First-principles data

Within r2SCAN + SOC, hole carriers in BeHg₃S₄ [I4̄2m] (remark: The undoped crystal's own electrons and holes change the coefficient by 10 μV/K or more up to 10¹⁸ per cm³ at 900 K, and the second set's often at heavier doping and lower temperature too. Those values hang on the gap, and on giving electrons and holes the same relaxation time. r2SCAN usually makes a gap too narrow. HSE06 gives these bands a gap of 1.38 eV) is found to have a maximum power factor per unit relaxation time (PF/τ) for Seebeck magnitudes ≥ 100 μV/K at 300 K of 17 ×10¹⁰ W/(m K² s).
Within r2SCAN+U, AmCu₂O₇Sr₂Tl [Pmm2] is found to have an average volume of thallium atoms by Bader partitioning of 19.2 Å^3, an average volume of strontium atoms by Bader partitioning of 16.5 Å^3, an average volume of copper atoms by Bader partitioning of 9.5 Å^3, an average volume of americium atoms by Bader partitioning of 15.9 Å^3 and an average volume of oxygen atoms by Bader partitioning of 13.0 Å^3.
Within r2SCAN with HSE06 band edges, the V_Si defect in Ge₅Si₁₁ [Cm] (on the 2a site, fractional coordinates 1.0, 0, 0.5) is found to have an emission linewidth at 300 K for hole capture by the -1 charge state of 0.25 eV.
Within r²SCAN, ScZr [Cmcm] is found to have an Im ε_inter at ħω = 3 eV of 15 and an Im ε_inter at ħω = 5 eV of 5.6.
Within r²SCAN, Na2IrTeO6 [R3] is found to have a density of states effective mass for electrons of 10 m₀, a conduction band effective density of states N_c at 300 K of 8.5e+20 cm^-3, an energy distance to the next-lowest conduction band with the same spin orientation of 0.01 eV, an energy distance to the bottom of the conduction band of opposite spin of 1.61 eV, a hole effective mass of 8.6 m₀ and a valence-band density-of-states effective mass of 9.9 m₀.
HfNa₂Sc₂Se₆ [C2/m] was studied in r2SCAN+rVV10, where its ΔE_hull equals 5 meV/atom, its cohesive energy equals 4.81 eV atom⁻¹, its theoretical density equals 4.91 g/cc and its ΔE_f with SOC equals -1.758 eV atom⁻¹.
Within r²SCAN, CaGeHg [P6₃mc] is found to have an intensity reflection coefficient at 450 nm of 66 %, an intensity reflection coefficient at 550 nm of 62 %, an intensity reflection coefficient at 633 nm of 56 % and an intensity reflection coefficient at 650 nm of 55 %.
Within r2SCAN+U shifted to the HSE06 gap, LiMnScF6 [P-31c] is found to have a direct absorption onset at α = 1 μm⁻¹ of 6.47 eV, a theoretical absorption edge offset above E_g of 0.02 eV, a direct absorption onset at α = 10 μm⁻¹ of 6.55 eV, a direct absorption coefficient at 589 nm of 0.00 per μm and an ideal solar cell efficiency for a 0.5 μm thick absorber with direct absorption only of 0.0 %.
CoCuPt₈ [Cmmm] was studied in r²SCAN, where its net magnetization equals 0.5 μB/atom.
Within r2SCAN + SOC, O₅Se₂Ti₂Y₂ [I4/mmm] (remark: The undoped crystal's own electrons and holes change the coefficient by 10 μV/K or more up to 10¹⁹ per cm³ at 600 K and up to 10²⁰ at 900 K, and the second set's often at heavier doping and lower temperature too. Those values, of which some even have their sign reversed, hang on the gap, and on giving electrons and holes the same relaxation time. r2SCAN usually makes a gap too narrow. HSE06 gives these bands a gap of 1.13 eV) is found to have an intrinsic electrical conductivity in the a direction divided by the relaxation time at 300 K of 0.0017 ×10¹⁸ per Ω m s, an intrinsic electrical conductivity in the a direction divided by the relaxation time at 600 K of 0.20 ×10¹⁸ per Ω m s, an intrinsic electrical conductivity in the a direction divided by the relaxation time at 900 K of 1.2 ×10¹⁸ per Ω m s, a c-axis electrical conductivity per relaxation time σ/τ of the undoped material at 300 K of 1.1e-06 ×10¹⁸ per Ω m s, a c-axis electrical conductivity per relaxation time σ/τ of the undoped material at 600 K of 0.0029 ×10¹⁸ per Ω m s and a c-axis electrical conductivity per relaxation time σ/τ of the undoped material at 900 K of 0.036 ×10¹⁸ per Ω m s.
Within r2SCAN+rVV10, CeCl₆KRb [P3̄1c] is found to have an unsigned quadrupole coupling constant (QCC) of Cl of 7.74 MHz and a maximum chlorine nuclear quadrupole resonance (NQR) frequency of 3.91 MHz.
Within r²SCAN, La2BiInO7 [Imma] is found to have a ΔE_hull of 0.0 meV/atom, a cohesive energy of 5.45 eV atom⁻¹, a theoretical density of 7.28 g/cc and a ΔE_f with SOC of -2.460 eV atom⁻¹.
Within HSE06+D3, SeZn [P6₂22] (remark: with a line 69% as strong at 240 cm⁻¹) is found to have an ω of the strongest Raman mode in HSE06 of 176 cm^-1.
Within HSE06, the Alᵢ defect in chalcopyrite AlCuSe₂ is found to have a charge-state transition level (1+/1-) referenced to the VBM of 1.89 eV and a charge-state transition level (1+/1-) under the CBM of 0.39 eV.
Within r²SCAN, orthorhombic CKNS (012) is found to have a specific surface energy of 0.2 J/m^2.
Within r2SCAN+rVV10 shifted to the HSE06 gap, Br₅Li₂Tl₃ [Immm] is found to have a direct absorption onset at α = 1 μm⁻¹ of 3.33 eV, a theoretical absorption edge offset above E_g of 0.00 eV, a direct absorption onset at α = 10 μm⁻¹ of 4.15 eV, a direct absorption coefficient at 589 nm of 0.00 per μm and an ideal solar cell efficiency for a 0.5 μm thick absorber with direct absorption only of 2.0 %.
Within r²SCAN, CaO₁₀Rb₂Si₄ [P1̄] is found to have an average volume of rubidium atoms by Bader partitioning of 27.3 Å^3, an average volume of calcium atoms by Bader partitioning of 13.2 Å^3, an average volume of silicon atoms by Bader partitioning of 2.8 Å^3 and an average volume of oxygen atoms by Bader partitioning of 18.6 Å^3.
AsCuF₅ [C2/c] was studied in r2SCAN+rVV10, where its 44 component of the elastic stiffness tensor in Voigt notation equals 10.9 GPa, its 55 component of the elastic stiffness tensor in Voigt notation equals 42.2 GPa, its 66 component of the elastic stiffness tensor in Voigt notation equals 5.7 GPa, its 15 component of the elastic stiffness tensor in Voigt notation equals 28.7 GPa, its 25 component of the elastic stiffness tensor in Voigt notation equals 5.1 GPa and its 35 component of the elastic stiffness tensor in Voigt notation equals 3.5 GPa.
Within r2SCAN+U, MnO₆SnTi [P4₂nm] is found to have a modulus of the Mn atomic spin moment with SO coupling of 2.62 μB.
AgS₃Ta [Pnma] was studied in HSE06, where its theoretical lowest direct bandgap equals 1.37 eV, its theoretical band gap including spin-orbit coupling equals 1.34 eV and its theoretical lowest direct energy gap with spin–orbit effects equals 1.36 eV.
Co2FeGeO6 [R3] was studied in r2SCAN+U (remark: without LO-TO splitting), where its maximum zone-center phonon frequency (no LO-TO splitting) equals 712 cm^-1.
Within r²SCAN, B₄OsTb [Pbam] is found to have a λ at the reflectance dip of 710 nm and a R_min at the reflectivity dip of 37 %.
FeO₈V₃ [P1] was studied in r2SCAN+U, where its theoretical density equals 4.60 g/cc and its decomposition energy (negative if stable) equals 43 meV/atom.
Within HSE06, O₄V₂Zn [I4₁/a] is found to have a theoretical lowest direct bandgap of 2.94 eV.